First-principles data

We ran r²SCAN+rVV10 on LaY3Te4 (Cmmm) and found that its wavelength (dip in reflectance) is 470 nm and its reflectance (dip in reflectance) is 8 %.

When YRhAl (Pnma, orthorhombic) is calculated with DFT (r2SCAN), the wavelength (dip in reflectance) is 610 nm and the reflectance (dip in reflectance) is 50 %.

We ran DFT (r2SCAN) on Ca4Ag2O (I4/mmm, tetragonal) and found that its wavelength (dip in reflectance) is 440 nm and its reflectance (dip in reflectance) is 15 %.

We ran r²SCAN+rVV10 on Cu2HgSnTe2Se2 (Fmm2, orthorhombic) and found that its wavelength (dip in reflectance) is 460 nm and its reflectance (dip in reflectance) is 31 %.